Calculated properties

HSE06 run on I1 Te4 V1 (P-1) finished: computed monolayer band gap = 0.86 eV
HSE06 run on Br2 Cd1 O2 Pb2 (C2/m) finished: computed monolayer band gap = 3.95 eV
r2SCAN+rVV10 run on C26H38CuN4O8 (P1) finished: computed monolayer band gap = 1.80 eV, computed lowest spin-allowed direct gap of the isolated layer = 2.47 eV
HSE06 run on HfTiSe4 (P2/m) finished: computed monolayer band gap = 0.60 eV
HSE06 run on iridium(III) bromide (IrBr3) (C2/m) finished: computed monolayer band gap = 3.15 eV
HSE06 run on Sr3Bi2Te2S4 (R-3m) finished: computed monolayer band gap = 2.11 eV
HSE06 run on Cl2 O6 Te2 Zn3 (C2/m) finished: computed monolayer band gap = 4.57 eV